First-principles data

orthorhombic GaO6Tb3 (space group Cmc21), (1 1 0)-oriented surface, terminated by O over Tb; r²SCAN (remark: 4f levels left out); onset of empty surface states below the bulk CB edge 0.38 eV; mean in-plane tensile surface stress 0.1 N/m
monoclinic iridium diphosphide (space group P21/c), (1 0 0)-oriented surface, terminated by P over Ir; r²SCAN; onset of empty surface states below the bulk CB edge 0.41 eV; mean in-plane tensile surface stress 0.8 N/m